Calculated properties

1. Co1 Cs1 Np1 Se3 [Cmcm]: r2SCAN+rVV10 shifted to the HSE06 gap calculated energy difference ΔE (absorption onset minus band gap) 0.00 eV, direct-transition absorption onset at α = 10 × 10⁴ cm⁻¹ 0.86 eV, direct-transition absorption coefficient α(589 nm) 8.2 per μm, theoretical maximum power conversion efficiency of a 0.5 μm thick solar cell from direct absorption 26.9 %
2. Hf1 Pd6 Zn1 [P4/mmm], +0.75% biaxial strain in the (001) plane: r²SCAN mean density of states in a window of roughly ±0.2 eV centred on E_F 0.729 states/eV per atom, ΔE vs. the undeformed cell 0.600 meV atom⁻¹, average in-plane stress (tensile positive) 0.937 GPa
3. Tb3ONSe2 [C2/m], C on N's site, in the growth that favours it most: r2SCAN with HSE06 band edges charge-state 0 formation energy (E_F at the VB maximum) 1.91 eV, charge-state -1 formation energy (E_F at the VB maximum) 3.47 eV
4. amorphous C48H27B25 at 2.007 g/cm³: r2SCAN+rVV10 (remark: a learned potential made the glass; this method failed its lab check; its conductivities tend to be low) κ_AF at 100 K 0.388 W m-1 K-1, κ_AF at 150 K 0.656 W m-1 K-1, κ_AF at 200 K 0.898 W m-1 K-1, κ_AF at 250 K 1.10 W m-1 K-1, κ_AF at 400 K 1.51 W m-1 K-1, κ_AF at 500 K 1.67 W m-1 K-1
5. Hf2ZrNi4Bi4 [I-42m], electrons: r2SCAN with spin–orbit coupling (remark: The undoped crystal's own electrons and holes change the coefficient by 10 μV/K or more up to 10¹⁸ per cm³ at 600 K and up to 10¹⁹ at 900 K, and the second set's often at heavier doping and lower temperature too. Those values hang on the gap, and on giving electrons and holes the same relaxation time. HSE06 gives these bands a gap of 0.63 eV) 300 K Seebeck coefficient when doped to 1e+18 carriers per cubic centimeter -536 uV/K, 300 K Seebeck coefficient when doped to 1e+19 carriers per cubic centimeter -342 uV/K, 300 K Seebeck coefficient when doped to 1e+20 carriers per cubic centimeter -173 uV/K, 300 K Seebeck coefficient when doped to 1e+21 carriers per cubic centimeter -59 uV/K
6. Br8 Mn7 O18 Sb10 [P1̄]: r2SCAN+U+rVV10 total magnetic moment per atom 0.0 μB/atom
7. Cr1 Mg1 O8 P2 Sr1 [P1̄]: r2SCAN+U elastic tensor component C24 -14.1 GPa, elastic tensor component C25 5.1 GPa, elastic tensor component C26 12.7 GPa, elastic tensor component C34 -3.2 GPa, elastic tensor component C35 17.6 GPa, elastic tensor component C36 5.0 GPa
8. O12 Sc1 Y7 [C2/c]: r²SCAN specific isochoric heat capacity c_v at T = 298 K 0.465 kJ/(kg K)
9. Al1 Cr3 S8 Zn2 [R3̄m]: r²SCAN energy above the convex hull 0.0 meV atom⁻¹, atomisation energy per atom 4.01 eV per atom, density ρ 3.78 g/cm3
10. C₂H₃N₃OS [P1̄]: r2SCAN with spin–orbit coupling spin-orbit-induced spin splitting in the valence band 0.00 meV, valence-band spin-splitting strength α_v 0.00 eV Å, spin splitting Δ_CB 0.00 meV, SOC-induced spin-splitting parameter α (conduction band) 0.00 eV Å
11. RhAs2O6 [C2/m]: r²SCAN principal component of the electric field gradient at the rhodium site -12.5 ×10²¹ V/m², electric field gradient asymmetry η at the rhodium nucleus 0.09, principal component of the electric field gradient at the arsenic site 3.09 ×10²¹ V/m², electric field gradient asymmetry η at the arsenic nucleus 0.74, unsigned quadrupole coupling constant (QCC) of As 23.3 MHz, highest-frequency As NQR line 12.7 MHz
12. CaPb2Te3, (010) film, about 10 Å thick, with Zn for the outermost Ca: GGA-PBEsol conduction band minimum below the vacuum level 4.5 eV
13. SrZn2Sb2 [Amm2]: r2SCAN+rVV10 average Sr Bader charge 1.42 e, average Zn Bader charge 0.34 e, average Sb Bader charge -1.05 e
14. Cd1 Cl5 Cs3 [I4/mcm]: r2SCAN+rVV10 VB1–VB2 splitting 0.00 eV
15. Cd2 P2 Se1 Sn1 [I4̄m2]: r²SCAN calculated VBM–CBM gap 0.4 eV
16. Cs3 Nb1 Te4 [Pnma], (120) facet: r2SCAN+rVV10 surface formation energy 0.3 J/m^2
17. Al2 C1 S1 [P4̄m2], at 6 GPa: QSGW calculated VBM–CBM gap 1.7 eV
18. Hf1 V1 [Pm3̄m], spins parallel: GGA-PBEsol volume 17 Å3/atom
19. glassy O-Zr-Si (16.7 at.% Zr and 16.7 at.% Si, balance O), holes trapped by the film itself: HSE (remark: this method missed its lab check; a learned potential made the glass; only 2 of 6 sites gave a value) SD of vertical charge transition level from E_VBM across defect sites (q: +2 → +1) 0.09 eV
20. C₁₈H₁₉BrO₂ [P2₁]: r2SCAN+rVV10 2p orbital population per C atom (occupied states) 2.8, occupied C 2p band centre relative to the VBM -5.20 eV, 1s orbital population per H atom (occupied states) 0.7, occupied H 1s band centre relative to the VBM -5.57 eV, 2p orbital population per O atom (occupied states) 4.3, occupied O 2p band centre relative to the VBM -4.66 eV
21. Ba(OH)2·H2O [Pmc21]: r2SCAN+rVV10 root mean square displacement (RMSD) of Ba along the crystallographic a axis at 298 K 0.092 Å, root-mean-square displacement of barium atoms along b at 298 K 0.113 Å, Ba c-axis RMS displacement at 298 K 0.113 Å, root mean square displacement (RMSD) of O along the crystallographic a axis at 298 K 0.124 Å, root-mean-square displacement of oxygen atoms along b at 298 K 0.134 Å, O c-axis RMS displacement at 298 K 0.152 Å
22. Hg3GeS4 [P1]: r2SCAN+D3(BJ) formation energy from the elements -0.3 eV per atom
23. Hf1 O6 Sn2 [Cm]: r²SCAN calculated minimum direct band gap 2.917 eV
24. Hf1 Mg1 Pt1 Ru1 [F4̄3m]: r²SCAN ε_2 at 0.5 eV excluding the intraband (Drude) term 100, ε_2 at 0.75 eV excluding the intraband (Drude) term 68, ε_2 at 1 eV excluding the intraband (Drude) term 55, ε_2 at 1.25 eV excluding the intraband (Drude) term 40, ε_2 at 1.5 eV excluding the intraband (Drude) term 27, ε_2 at 2 eV excluding the intraband (Drude) term 14
25. C4 Nb1 Ti3 [I4/mmm]: r²SCAN volume 10 Å3/atom
26. Mg1 O4 Te1 [P2/c], self-localized electron: r²SCAN polaron binding energy 0.05 eV, E_c − E_t 1.45 eV, energy cost of the lattice distortion 1.40 eV, activation energy for hopping 0.05 eV
27. F6 Ni1 Tc1 Tl1 [Imma]: HSE maximum absolute site-projected moment within Ni spheres 1.75 μB, maximum absolute site-projected moment within Tc spheres 1.24 μB
28. La2Cu3InAl4 [P-4m2]: r²SCAN real part of the dielectric function at 633 nm 3.1, imaginary relative permittivity (2nk) at 633 nm 20
29. glassy Zn₀.₃₇Al₀.₃₆Si₀.₂₇O₁.₄₅: r2SCAN with HSE06's shift (remark: a learned potential made the glass) n at 633 nm 1.687
30. Sr2Pd5Pt5 [Pmmm]: r²SCAN Sr 4d PDOS at E_F (states/eV/Sr atom) 0.12, Pd 4d PDOS at E_F (states/eV/Pd atom) 0.61, Pt 5d PDOS at E_F (states/eV/Pt atom) 0.73
31. Co7 Ti1 [Fm3̄m], -1.5% biaxial strain in the (001) plane: GGA-PBEsol volume 11 Å3/atom
32. CdZnTe2 [P-4m2]: HSE06+D3 formation energy from the elements -0.5 eV per atom